rhombohedral SnCSi6 [R3m, #160] by GFN1-xTB (tight binding) => cell volume (hexagonal axes, Z = 3) 474.3 Å³, volume per atom 19.76 Å³
cubic K2SiCl6 [Fm-3m, #225] by PBEsol => cell volume 885.5 Å³, number of formula units Z 4, volume per atom 24.60 Å³